Calculations on SnSiO4 (space group C2) with PET-OMat-S+D3(BJ) (machine-learned potential) yield a unit cell volume of 422.1 Å³, a number of formula units Z of 4 and a volume per atom of 17.59 Å³.